compound & space group & system & method & remark & result \\
\hline
YPd2ZnGa2 & No. 164 & - & PET-OMat-S (machine-learned potential) & - & bulk modulus 96 GPa \\
SrZrSO6 & No. 149 & +1.2% shear deformation between [11-20] and [0001] & HSE06 & - & computed smallest direct gap 3.998 eV \\
In4I4Br & No. 12 & - & r2SCAN+rVV10 & - & volume 38.6 Å³ per atom \\
ordered ZnSe0.75S0.25 & No. 160 & fluorine-on-sulfur substitution, under the most favorable growth conditions for the defect & r2SCAN with HSE06 band edges & - & formation energy with Fermi level in mid gap 1.07 eV \\
Ca10(PO4)6S & No. 147 & - & r2SCAN & - & shear modulus 47 GPa; Young's modulus 119 GPa \\
AgScPuS4 & Imma & - & r2SCAN shifted to the HSE06 gap & - & refractive index at 589 nm (along a) 2.96; refractive index at 589 nm (along b) 3.71; refractive index at 589 nm (along c) 3.23 \\
FeOsZn & No. 129 & - & r2SCAN & - & sizes of spin moments (with spin-orbit coupling, Fe) 2.94 μB \\
beta-silicon carbide & - & yttrium-on-silicon substitution & r2SCAN with HSE06 band edges & further charges may be stable & emission width at 300 K (hole capture at charge -1) 0.35 eV \\
tetragonal scheelite bismuth vanadate & - & - & r2SCAN+rVV10 & - & largest acousto-optic figure of merit for longitudinal sound 7.43 10⁻¹⁵ s³/kg; largest Brillouin figure n⁷p²/ρv 536 10⁻⁹ m² s/kg; change of the mean refractive index with pressure 6.28 10⁻³ per GPa; largest stress-optic coefficient 21.13 per TPa \\
SrCrTeO6 & No. 163 & - & r2SCAN & - & elastic constant (C11) 233 GPa; elastic constant (C12) 115 GPa; elastic constant (C13) 54.8 GPa; elastic constant (C33) 117 GPa; elastic constant (C44) 41.2 GPa; elastic constant (C15) 19.9 GPa \\
Ta6InSb & No. 200 & - & r2SCAN & - & reflectance (450 nm) 50 %; reflectance (550 nm) 55 %; reflectance (633 nm) 57 %; reflectance (650 nm) 56 % \\
Mg3ZnSeS2Te & No. 5 & - & MS-PBEl & doubtful: it includes the strain energy of another functional's geometry & formation energy -1.11 eV per atom \\